compound & symmetry & theory & conventional cell volume [Å³] & number of formula units Z & volume per atom [Å³] \\
\hline
sulvanite NbCu3S4 & P-43m, no. 215 & BLYP & 184.5 & 1 & 23.06 \\